1. MgCu$_{14}$Ga (Amm2): r²SCAN states at the Fermi level 0.32 per eV per atom
2. YCo$_4$Si$_6$ (I$\bar{4}$2m): r²SCAN states at the Fermi level 0.42 per eV per atom